Computed values

Q: What does AM05 give for BeZn7S5Se3 (space group P3m1)?
A: The average electron effective mass is 0.16 m_e.

Q: What does r2SCAN+U give for Cs2UCl5F (space group Cm)?
A: The average electron effective mass is 21.00 m_e.

Task: estimate the HLE17 result for Ba₄Ca₂HfO₈ (space group I4/mmm).
Answer: average electron effective mass 0.78 m_e

Q: What does DFT-HSE06 give for Cd2Zn3STe4 (space group R3m)?
A: The average electron effective mass is 0.15 m_e.

Q: What does r2SCAN+U+rVV10 give for Tl₂InCrCl₆ (space group R3̄)?
A: The average electron effective mass is 2.80 m_e.

Q: What does r2SCAN+rVV10 give for C₆H₁₅BrN₂O₄ (space group P2₁)?
A: The average electron effective mass is 13.00 m_e.

Q: What does DFT-PBEsol give for CsGaTe2 (space group Ama2) (+2.25% shear strain between [100] and [001])?
A: The average electron effective mass is 0.67 m_e.

Task: estimate the r2SCAN+rVV10 result for K₃ScSb₂Se₆ (space group C2/m).
Answer: average electron effective mass 0.51 m_e

Q: What does DFT-r2SCAN give for CuNbO₃F (space group P1̄)?
A: The average electron effective mass is 16.00 m_e.

Q: What does DFT-r2SCAN give for Ba₂GdNpO₆ (space group Fm3̄m)?
A: The average electron effective mass is 24.00 m_e.

Task: estimate the DFT-HSE06 result for Cu2CdGeS2Te2 (space group Fmm2).
Answer: average electron effective mass 0.13 m_e

Q: What does DFT-r2SCAN give for Tl₃HgCd₂F₉ (space group P3̄m1)?
A: The average electron effective mass is 1.20 m_e.

Q: What does r2SCAN+U give for Na3V3O8 (space group C2/m)?
A: The average electron effective mass is 29.00 m_e.

Task: estimate the r2SCAN+rVV10 result for C14H12N2O4 (space group P-1).
Answer: average electron effective mass 3.10 m_e

Q: What does DFT-r2SCAN give for SrLaAgSSe₂ (space group Cmcm)?
A: The average electron effective mass is 0.80 m_e.

Task: estimate the r2SCAN+rVV10 result for AlNSCl3 (space group P21/c).
Answer: average electron effective mass 16.00 m_e

Q: What does DFT-r2SCAN give for DyHfF₇ (space group P2₁)?
A: The average electron effective mass is 2.40 m_e.

Task: estimate the DFT-r2SCAN result for CsIBr₆ (space group R3̄m) (remark: doubtful).
Answer: average electron effective mass 0.45 m_e

Q: What does DFT-PBEsol give for NaAgYInI₆ (space group R3) (remark: doubtful)?
A: The average electron effective mass is 0.89 m_e.

Q: What does DFT-r2SCAN give for Mg₂Cd₃S₃Se₂ (space group Imm2) (uniaxial [001] strain of +1%, laterally clamped)?
A: The average electron effective mass is 0.19 m_e.

Q: What does r2SCAN+U give for BiVO₃F (space group P2₁/c)?
A: The average electron effective mass is 6.10 m_e.

Q: What does r2SCAN+rVV10 give for KSrRhCl₆ (space group P3̄1c)?
A: The average electron effective mass is 17.00 m_e.

Q: What does r2SCAN+rVV10 give for C₄H₆CuO₆ (space group P2₁/c)?
A: The average electron effective mass is 17.00 m_e.

Task: estimate the r2SCAN+rVV10 result for MgPb₄S₂Se₃ (space group R3m).
Answer: average electron effective mass 0.25 m_e

Q: What does DFT-r2SCAN give for ZrTiNi2Si2 (space group R3m)?
A: The average electron effective mass is 0.81 m_e.

Q: What does DFT-r2SCAN give for NaAuS₂ (space group C2/m)?
A: The average electron effective mass is 0.25 m_e.

Q: What does r2SCAN+rVV10 give for Rb₂PdI₂Cl₄ (space group I4/mmm)?
A: The average electron effective mass is 0.18 m_e.

Task: estimate the SCAN result for MgCdZn₂O₄ (space group R3m).
Answer: average electron effective mass 0.20 m_e

Q: What does r2SCAN+rVV10 give for K₃DyAs₂S₈ (space group C2/c)?
A: The average electron effective mass is 1.10 m_e.

Task: estimate the r2SCAN+rVV10 result for AlCrSe₃ (space group Cmc2₁).
Answer: average electron effective mass 0.92 m_e

Q: What does r2SCAN+rVV10 give for ZnInAlTeSe₃ (space group P1)?
A: The average electron effective mass is 0.20 m_e.

Q: What does r2SCAN+rVV10 give for Cs₄Ca₃PuCl₁₂ (space group Im3̄m)?
A: The average electron effective mass is 2.10 m_e.